Computed values

PET-MAD-S 1.6 (machine-learned potential) run on alpha-MoB2, 12 GPa finished: lowest zone-centre optic mode frequency (negative when imaginary) = 357.3 1/cm
LAK run on TiPtS4 (P2/m) finished: hole conductivity effective mass (directional harmonic mean) = 0.600 m_0